{"formula": "cubic Cs2F6KRh", "sg": "Fm-3m, cubic", "xc": "r2SCAN+rVV10", "crystal density [g cm⁻³]": 4.78, "energy relative to the most stable decomposition products [meV atom⁻¹]": -49, "cohesive energy per atom [eV per atom]": 4.07, "measured": "density = 4.59 g/cm³ (elpasolite, powder)"}